DFT results

I4$_1$/amd TiO$_2$ (112)/I4/mmm Sr$_2$TiO$_4$ (001) interface
functional: r2SCAN+rVV10 with HSE06 band edges
VBM of TiO$_2$ relative to Sr$_2$TiO$_4$: -2.08 eV
CBM of TiO$_2$ relative to Sr$_2$TiO$_4$: -2.02 eV

Fm-3m Tl2PtCl6(111) on Fm-3m Rb2TeCl6(111)
functional: r2SCAN+rVV10 with HSE06 band edges
VBM of Tl$_2$PtCl$_6$ relative to Rb$_2$TeCl$_6$: -0.65 eV
CBM of Tl$_2$PtCl$_6$ relative to Rb$_2$TeCl$_6$: -1.16 eV